First-principles data

compound; space group; functional; remark; result
alpha-alumina; R-3c; rev-vdW-DF2; -; net magnetic moment 0.00 μB/formula unit
tetragonal BeZnSi2N4; I-4; r²SCAN+rVV10; -; total magnetic moment 0.00 μB/formula unit
tetragonal Ni5BSe2; I4/mcm; PBE; -; total magnetic moment 0.00 μB/formula unit
orthorhombic TaHfGa2N5; Pmn2_1; r2SCAN; -; magnetic moment per formula unit 0.00 μB
tetragonal AlIr2MnY; I-4m2; r2SCAN; not the ground state; net moment 3.93 μB per formula unit
tetragonal MnSr2SbO6; I4/m; r²SCAN+U; -; total spin moment 4.0 μB per formula unit
TlAuS2; Cmcm; r2SCAN; -; total magnetic moment per formula unit 0.00 μB
monoclinic Ag2Mn3Ru; Pm; PBEsol; another spin order may be lower; net magnetic moment 3.32 μB/formula unit
tetragonal AlLa4; I4/m; r2SCAN; -; magnetic moment per formula unit 0.00 μB
L12 PtFe3; Pm-3m; PBE; -; total spin moment 8.51 μB per formula unit
hexagonal Fe2LaGe; P6_3/mmc; AM05; another spin order may be lower; total spin moment 2.48 μB/formula unit
cubic Rb2CsAs; Fm-3m; r2SCAN; -; magnetic moment 0.00 μB per formula unit